Simulation summary

zircon-type scandium arsenate(110) surface (I4_1/amd), outermost layer 2 O, subsurface ScAs, from the bulk band edges
functional: r2SCAN
E_vac − E_VBM: 8.56 eV

MgZn7O8(001) surface (Cm), outermost layer Zn2O2, subsurface Zn2O2 and MgZnO2, from the bulk band edges
functional: r2SCAN
E_vac − E_VBM: 6.24 eV